Calculated properties

r2SCAN+rVV10 run on cubic Ti₂C(111)/orthorhombic Ag₂SeO₄(001) interface (remark: this method failed a lab check: work of separation) finished: work of separation W_sep = 6.31 J/m2
r2SCAN+rVV10 run on P6/mmm YSi2(11-20) on Fm-3m HgF2(111) (remark: this method failed a lab check: work of separation) finished: work of separation W_sep = 1.93 J/m2
r2SCAN+rVV10 run on rhombohedral Sr₂NI(10-14)/tetragonal Ba₄As₂O(101) interface finished: work of separation W_sep = 0.71 J/m2, shortest film–substrate distance = 2.91 angstrom, interface dipole Δ = 0.45 eV
r2SCAN+rVV10 run on Pm-3m Cu3Au(100) on I41/a SrWO4(001) (remark: this method failed a lab check: work of separation) finished: work of separation W_sep = 0.78 J/m2
r2SCAN+rVV10 run on bcc Mo(110)/cubic MgAl₂O₄(110) interface (remark: this method failed a lab check: work of separation) finished: work of separation W_sep = 1.81 J/m2
r2SCAN+rVV10 run on face-centered cubic Ag(100)/cubic PbTiO₃(100) interface (remark: this method failed a lab check: work of separation) finished: work of separation W_sep = 1.04 J/m2
r2SCAN+rVV10 run on C15 MgCu₂(100)/tetragonal ZnSiAs₂(100) interface (remark: this method failed a lab check: work of separation) finished: work of separation W_sep = 1.71 J/m2
r2SCAN+rVV10 run on P42/mnm SnO2(100) on P-3m1 Mg3Sb2(0001), fit 2 finished: work of separation W_sep = 1.30 J/m2, shortest film–substrate distance = 1.94 angstrom, interface dipole Δ = 2.25 eV
r2SCAN+rVV10 run on β-W(100)/hexagonal Zr(10-10) interface finished: work of separation W_sep = 4.97 J/m2, shortest film–substrate distance = 2.62 angstrom, work function of W minus that of Zr = 0.667 eV
r2SCAN+rVV10 run on wolframite-type NiWO₄(120)/orthorhombic FeP₂(010) interface finished: work of separation W_sep = 0.770 J/m2, shortest film–substrate distance = 1.59 angstrom, interface dipole Δ = -0.147 eV
r2SCAN+rVV10 run on cubic BaMoO₃(110)/monoclinic BiScO₃(010) interface (remark: this method failed a lab check: work of separation) finished: work of separation W_sep = 2.67 J/m2
r2SCAN+rVV10 run on P4/mmm TiAlN2(001) [rock salt (100)] on Imm2 SrSi6N8(100) (remark: this method failed a lab check: work of separation) finished: work of separation W_sep = 2.53 J/m2
r2SCAN+rVV10 run on α-Ta(110)/sillenite Bi₁₂SiO₂₀(110) interface, lattice match 2 (remark: this method failed a lab check: work of separation) finished: work of separation W_sep = 3.43 J/m2
r2SCAN+rVV10 run on TiAl-terminated Ti₃AlN(001) with a Sr(111) overlayer finished: work of separation W_sep = 1.45 J/m2, contact angle = 0 degrees, interfacial spacing d = 2.93 angstrom
r2SCAN+rVV10 run on Sb(0001) on ZnF2(100) (rutile structure) (remark: this method failed a lab check: a work of adhesion's change between two substrates) finished: work of separation W_sep = 0.220 J/m2, work of adhesion (lesser of the work of separation and twice the metal surface energy) = 0.223 J/m2, contact angle = 105 degrees
r2SCAN+rVV10 run on orthorhombic Rb₂ZnCl₄(001)/cubic NaF(100) interface finished: work of separation W_sep = 0.216 J/m2, shortest film–substrate distance = 2.89 angstrom, interface dipole Δ = 0.868 eV
r2SCAN+rVV10 run on AgMg(110) on YB-ended YB2(11−21) (aluminium diboride structure) finished: work of separation W_sep = 2.12 J/m2, work of adhesion (lesser of the work of separation and twice the metal surface energy) = 2.12 J/m2, contact angle = 19 degrees, interfacial spacing d = 1.67 angstrom
r2SCAN+rVV10 run on Pnma YF3(010) on Pnma GeSe(001) finished: work of separation W_sep = 0.24 J/m2, shortest film–substrate distance = 2.79 angstrom, interface dipole Δ = 0.36 eV
r2SCAN+rVV10 run on orthorhombic Cd₂GeAs₄(100)/hexagonal MoTe₂(0001) interface finished: work of separation W_sep = 0.415 J/m2, shortest film–substrate distance = 3.28 angstrom, interface dipole Δ = 0.319 eV
r2SCAN+rVV10 run on cubic NbRuSb(110)/tetragonal Ga₂AsP(112) [zincblende (110)] interface finished: work of separation W_sep = 1.82 J/m2, shortest film–substrate distance = 2.48 angstrom, interface dipole Δ = -0.79 eV
r2SCAN+rVV10 run on Pbam PbZrO3(001) on C2/m Sb2AsS2(20-1) finished: work of separation W_sep = 0.58 J/m2, shortest film–substrate distance = 2.07 angstrom, interface dipole Δ = -0.66 eV
r2SCAN+rVV10 run on cubic La₂Hf₂O₇(110)/monoclinic Cu₂GeSe₃(010) interface finished: work of separation W_sep = 0.840 J/m2, shortest film–substrate distance = 1.79 angstrom, interface dipole Δ = -1.08 eV
r2SCAN+rVV10 run on TiO₂(100) (P4₂/mnm)/TiSi2-type RuAl₂(111) interface finished: work of separation W_sep = 1.58 J/m2, shortest film–substrate distance = 1.76 angstrom, interface dipole Δ = 0.76 eV
r2SCAN+rVV10 run on tetragonal LaCuOS(001)/monoclinic InGa₃N₄(010) [wurtzite (11-20)] interface finished: work of separation W_sep = 2.03 J/m2, shortest film–substrate distance = 1.92 angstrom, interface dipole Δ = 0.00 eV
r2SCAN+rVV10 run on P63/mmc Ti(0001) on P21 Te2O5(001) (remark: this method failed a lab check: work of separation) finished: work of separation W_sep = 8.24 J/m2
r2SCAN+rVV10 run on tetragonal Ti₂N(110)/tetragonal Ti₅Si₄(100) interface finished: work of separation W_sep = 3.80 J/m2, shortest film–substrate distance = 2.45 angstrom, work function of Ti₂N minus that of Ti₅Si₄ = -0.38 eV